First-principles data

compound, method, volume of the conventional unit cell (12 atoms) [Å³], volume per atom [Å³]
CuAl2-type Zr2Rh, DFT-r2SCAN, 238.3, 19.85